First-principles data

Q: What does r2SCAN meta-GGA give for GdPtAs (gadolinium platinum arsenide) (P63/mmc)?
A: The total magnetic moment is 7.09 μB/formula unit.

Q: What does r2SCAN+rVV10 give for YBi2SbTe6 (R3m)?
A: The net magnetic moment is 0.00 μB per formula unit.